DFT results

Na2CdSnS4 (space group I-4); r2SCAN and r2SCAN+rVV10 (remark: signs depend on the cell's orientation); r41 Pockels coefficient -2.39 pm/V; r63 Pockels coefficient -2.12 pm/V; r13 Pockels coefficient 0.34 pm/V; r51 Pockels coefficient 0.17 pm/V
tetragonal Ge1 La2 O8 W1 (space group I-4); DFT (r2SCAN) (remark: signs depend on the cell's orientation); r63 Pockels coefficient -4.09 pm/V; r41 Pockels coefficient -3.79 pm/V; r13 Pockels coefficient -1.44 pm/V; r51 Pockels coefficient -0.62 pm/V
YInTe3 (space group Ama2); r2SCAN and r2SCAN+rVV10 (remark: signs depend on the cell's orientation); r33 Pockels coefficient 5.36 pm/V; r23 Pockels coefficient -3.50 pm/V; r51 Pockels coefficient -3.14 pm/V; r13 Pockels coefficient -2.55 pm/V; r42 Pockels coefficient -1.61 pm/V
HfZrO4 (hafnium zirconate) (space group P21); DFT (r2SCAN) (remark: signs depend on the cell's orientation); r32 Pockels coefficient -7.79 pm/V; r22 Pockels coefficient 7.32 pm/V; r12 Pockels coefficient -2.56 pm/V; r43 Pockels coefficient -2.03 pm/V; r61 Pockels coefficient -1.27 pm/V; r63 Pockels coefficient -0.32 pm/V
hexagonal calcium monoaluminate; DFT (r2SCAN) (remark: signs depend on the cell's orientation); r33 Pockels coefficient -0.99 pm/V; r51 Pockels coefficient -0.52 pm/V; r41 Pockels coefficient -0.37 pm/V; r13 Pockels coefficient -0.28 pm/V
4H-gallium(II) selenide; r2SCAN and r2SCAN+rVV10 (remark: signs depend on the cell's orientation); r33 Pockels coefficient 0.15 pm/V; r51 Pockels coefficient 0.09 pm/V; r13 Pockels coefficient 0.07 pm/V
tetragonal Ag1 Ga5 S8 (space group P-42m); DFT (r2SCAN) (remark: signs depend on the cell's orientation); r41 Pockels coefficient 2.39 pm/V; r63 Pockels coefficient 1.90 pm/V
3R-WS2 (space group R3m); r2SCAN and r2SCAN+rVV10 (remark: signs depend on the cell's orientation); r33 Pockels coefficient 1.12 pm/V; r22 Pockels coefficient 0.57 pm/V; r51 Pockels coefficient 0.14 pm/V; r13 Pockels coefficient 0.06 pm/V
orthorhombic B2 Cs1 O6 Ta1 (space group Pmn21); DFT (r2SCAN) (remark: signs depend on the cell's orientation); r33 Pockels coefficient -1.97 pm/V; r13 Pockels coefficient 1.19 pm/V; r51 Pockels coefficient -0.92 pm/V; r42 Pockels coefficient 0.61 pm/V; r23 Pockels coefficient 0.27 pm/V
MgZn2S3 (space group Imm2); DFT (r2SCAN) (remark: signs depend on the cell's orientation); r13 Pockels coefficient 1.37 pm/V; r51 Pockels coefficient 1.21 pm/V; r23 Pockels coefficient -1.19 pm/V; r42 Pockels coefficient -1.13 pm/V; r33 Pockels coefficient 0.04 pm/V
cubic Au3 In1 Te4 Ti1 (space group P-43m); r2SCAN and r2SCAN+rVV10 (remark: signs depend on the cell's orientation); r41 Pockels coefficient 0.93 pm/V
triclinic Bi3 O12 Sb1 W2 (space group P1); DFT (r2SCAN) (remark: signs depend on the cell's orientation); r23 Pockels coefficient 4.60 pm/V; r31 Pockels coefficient -2.74 pm/V; r52 Pockels coefficient -1.78 pm/V; r21 Pockels coefficient -1.73 pm/V; r13 Pockels coefficient 1.55 pm/V; r51 Pockels coefficient -1.49 pm/V